Computed values

Compound & Symmetry & Theory & Total spin moment [μB per formula unit] \\
\hline
Ni3Sb & Pmmn & revTPSS & 0.00 \\